DFT results

formula & space group & experiment & theory & result \\
\hline
YbGdON & R3m & - & r2SCAN & crystal density 10.36 g/cc; ΔE vs. competing phases -21 meV per atom; cohesive energy of the solid 5.92 eV per atom; Fermi-level density of states 0.71 per eV per atom \\
La$_3$ONSe$_2$ & C2/m & - & a calculation of effective masses (r2SCAN on HSE06's structure, without spin-orbit coupling) & ⟨m$_h$*⟩ 2.92 m0; conduction-band density of states effective mass 1.21 m0; smallest principal value of the conduction-band effective mass tensor 0.52 m0; heaviest principal electron mass 2.54 m0; splitting between the lowest and next conduction bands at the conduction band minimum 0.49 eV; density of states effective mass of holes m$_{dh}$ 4.58 m0 \\
CaF$_2$ (calcium fluoride) & Fddd & CaF2 (Fm-3m): cohesive energy = 1548 kJ/mol; CaF2 (fluorite, Fm-3m): density = 3.2 g/cm³ & PBE & crystal density 3.05 g/cc; ΔE vs. competing phases 295 meV per atom; cohesive energy of the solid 5.03 eV per atom \\
ScGeH & Pnma & - & r2SCAN & formation energy -0.6 eV per atom \\